DFT results

Si(110) [Fd-3m] on BiOF(001) [P4/nmm], coincidence cell 2 / r²SCAN+rVV10 with HSE06 band edges / Ev(film) - Ev(substrate) 3.52 eV / Ec(film) - Ec(substrate) 0.437 eV
HfZrO4(10-2) [P21] [ferroelectric hafnia (210)] on ZnGeN2(010) [Pna21] / r²SCAN+rVV10 with HSE06 band edges / Ev(film) - Ev(substrate) -1.38 eV / Ec(film) - Ec(substrate) 1.07 eV